r²SCAN run on Ru₂IrGa₄ (I4/mmm) finished: real dielectric function ε_1(633 nm) = 5.2, ε″(633 nm) = 29
r²SCAN run on BaPtGa₄ (Cmcm) finished: real dielectric function ε_1(633 nm) = -14, ε″(633 nm) = 20
r²SCAN run on MoPd₂Si₃ (Pmc2₁) finished: real dielectric function ε_1(633 nm) = 11, ε″(633 nm) = 18
r²SCAN+rVV10 run on Ba₂AgZn₃Sb₄ (P-4m2) finished: real dielectric function ε_1(633 nm) = 9.2, ε″(633 nm) = 11
r²SCAN run on ThAu₂ (P6/mmm) finished: real dielectric function ε_1(633 nm) = -8.3, ε″(633 nm) = 18
r²SCAN run on Mn₂NiSi (F-43m) finished: real dielectric function ε_1(633 nm) = 7.3, ε″(633 nm) = 13
r²SCAN run on Pd15CuIn4 (P4/mmm) finished: real dielectric function ε_1(633 nm) = -6.4, ε″(633 nm) = 22
r²SCAN run on Fe₅Co₃ (Pmmm) finished: real dielectric function ε_1(633 nm) = -0.33, ε″(633 nm) = 20
r²SCAN run on PdCu2Au (Pmmn) finished: real dielectric function ε_1(633 nm) = -9.5, ε″(633 nm) = 15
r²SCAN run on RhPb2 (I4/mcm) finished: real dielectric function ε_1(633 nm) = -7.5, ε″(633 nm) = 22
r²SCAN run on omega-RhCu₂Al₇ finished: real dielectric function ε_1(633 nm) = 3.3, ε″(633 nm) = 36
r²SCAN+rVV10 run on SrScSb (P4/nmm) finished: real dielectric function ε_1(633 nm) = 5.4, ε″(633 nm) = 5.6
r²SCAN run on Sc₂Si (P4/nmm) finished: real dielectric function ε_1(633 nm) = 9.2, ε″(633 nm) = 24
r²SCAN run on Ag₅Al₇ (Amm2) finished: real dielectric function ε_1(633 nm) = -24, ε″(633 nm) = 24
r²SCAN run on Ta₂WRh (P4/mmm) finished: real dielectric function ε_1(633 nm) = 5.4, ε″(633 nm) = 50
r²SCAN run on HfV₂ (I4₁22) finished: real dielectric function ε_1(633 nm) = 3.4, ε″(633 nm) = 29